Simulation summary

According to B1WC, CLiNS (R3m) has a computed E<sub>g</sub>^dir of 6.078 eV.